{"compound": "orthorhombic ErPdAl", "space_group": "Pnma, no. 62", "method": "r2SCAN", "conventional cell volume (12 atoms) [Å³]": 231.0}
{"compound": "tetragonal Co3Ni2Si5", "space_group": "P4/mmm, no. 123", "method": "PET-OMat-S (machine-learned potential)", "unit cell volume [Å³]": 109.3, "number of formula units Z": 1}
{"compound": "orthorhombic GaAlNSb", "space_group": "Pmm2, no. 25", "method": "SCAN", "unit cell volume (Z = 1) [Å³]": 73.17}
{"compound": "monoclinic K16CoMo7O30(O2)", "space_group": "Pm, no. 6", "method": "r²SCAN+U", "conventional cell volume (56 atoms) [Å³]": 1015, "volume per atom [Å³]": 18.13}
{"compound": "L10 manganese aluminum", "method": "r2SCAN", "conventional cell volume [Å³]": 26.91, "number of atoms in the cell": 2}
{"compound": "orthorhombic K2Fe2O(AsO4)2", "space_group": "Pnma, no. 62", "method": "r²SCAN+U", "volume of the conventional unit cell [Å³]": 883.8, "number of formula units Z": 4}
{"compound": "rhombohedral MgZn3Se4", "space_group": "R3m, no. 160", "method": "PET-OMat-S (machine-learned potential)", "conventional cell volume (hexagonal axes, 24 atoms) [Å³]": 586.6, "volume per atom [Å³]": 24.44}
{"compound": "orthorhombic SrCu2GaAl", "space_group": "Imm2, no. 44", "method": "r2SCAN", "conventional cell volume [Å³]": 190.9, "number of formula units Z": 2}
{"compound": "monoclinic PdPtNi2Si4", "space_group": "Pm, no. 6", "method": "r2SCAN", "unit cell volume [Å³]": 107.6, "number of formula units Z": 1}
{"compound": "tetragonal Fe3Co2Pt", "space_group": "P4/mmm, no. 123", "method": "PBE", "unit cell volume (6 atoms) [Å³]": 73.93}
{"compound": "tetragonal CoAuZn2", "space_group": "P4/mmm, no. 123", "method": "PBE", "unit-cell volume (Z = 1) [Å³]": 55.82, "volume per atom [Å³]": 13.96}
{"compound": "wurtzite cadmium monosulfide", "space_group": "P63mc, no. 186", "method": "PET-MAD-S 1.6 (machine-learned potential)", "volume of the unit cell (Z = 2) [Å³]": 101.4, "volume per atom [Å³]": 25.35}
{"compound": "AuCu2", "space_group": "Fd-3m", "method": "EAM (force field)", "cell volume (Z = 8) [Å³]": 325.6}
{"compound": "monoclinic TlMn2S4", "space_group": "P2/m, no. 10", "method": "r2SCAN", "unit cell volume [Å³]": 158.6, "number of formula units Z": 1}
{"compound": "Ag3OsF8", "space_group": "P2", "method": "r²SCAN+rVV10", "volume of the conventional unit cell [Å³]": 176.9, "number of formula units Z": 1}
{"compound": "monoclinic Ca4Ti4O11", "space_group": "Pm, no. 6", "method": "r²SCAN+U", "volume of the conventional unit cell (Z = 1) [Å³]": 225.7}
{"compound": "orthorhombic Ca2ZnAs2", "space_group": "Cmc21, no. 36", "method": "r2SCAN", "unit cell volume [Å³]": 474.4, "number of atoms in the cell": 20}
{"compound": "triclinic ZnHgGe2P2As2", "space_group": "P1, no. 1", "method": "HSE06", "volume of the unit cell [Å³]": 180.2, "number of formula units Z": 1, "volume per atom [Å³]": 22.52}
{"compound": "tetragonal SrYSn4", "space_group": "I-4m2, no. 119", "method": "PBEsol", "cell volume V [Å³]": 355.2, "number of atoms in the cell": 12}
{"compound": "hexagonal Cd3PdGa3Sn2", "space_group": "P-62m, no. 189", "method": "r2SCAN", "cell volume V (Z = 1) [Å³]": 193.8, "volume per atom [Å³]": 21.54}
{"compound": "cubic Mg3NiO4", "space_group": "Pm-3m, no. 221", "method": "HSE06", "cell volume (Z = 1) [Å³]": 73.52}
{"compound": "rhombohedral B4P3As", "space_group": "R3m, no. 160", "method": "PET-OMat-S+D3(BJ) (machine-learned potential)", "unit-cell volume (hexagonal axes, Z = 3) [Å³]": 286.6}
{"compound": "tetragonal LaCo2GeSi", "space_group": "I4mm, no. 107", "method": "PBEsol", "volume of the conventional unit cell [Å³]": 160.5, "number of formula units Z": 2}
{"compound": "YPb3", "space_group": "Pm-3m", "method": "r2SCAN", "unit cell volume [Å³]": 114.9, "number of formula units Z": 1}
{"compound": "orthorhombic lithium metatitanate (Li2TiO3)", "space_group": "Imm2, no. 44", "method": "r2SCAN", "unit cell volume [Å³]": 103.0, "number of atoms in the cell": 12}
{"compound": "cubic Si4Ge3C", "space_group": "P-43m, no. 215", "method": "PET-OMAD-S (machine-learned potential)", "cell volume V (8 atoms) [Å³]": 143.2}
{"compound": "Ba2CuAg", "space_group": "R3m", "method": "rev-vdW-DF2", "unit cell volume (hexagonal axes) [Å³]": 460.3, "number of atoms in the cell": 12}
{"compound": "tetragonal LaGa6", "space_group": "P4/nbm, no. 125", "method": "MACE-MPA-0 (machine-learned potential)", "volume of the conventional unit cell (Z = 2) [Å³]": 287.6}
{"compound": "monoclinic Y2ZnSnN4", "space_group": "Pm, no. 6", "method": "PBEsol", "conventional cell volume [Å³]": 124.4, "number of atoms in the cell": 8}
{"compound": "monoclinic Al3As2Sb", "space_group": "Cm, no. 8", "method": "PBEsol", "unit cell volume (24 atoms) [Å³]": 597.9}
{"compound": "YZrCo2", "space_group": "P4/mmm", "method": "HSE06", "volume of the conventional unit cell [Å³]": 74.10, "number of formula units Z": 1}
{"compound": "trigonal CaMg2AsSb", "space_group": "P3m1, no. 156", "method": "CHGNet 0.3.0 (machine-learned potential)", "unit cell volume [Å³]": 131.9, "number of formula units Z": 1, "volume per atom [Å³]": 26.38}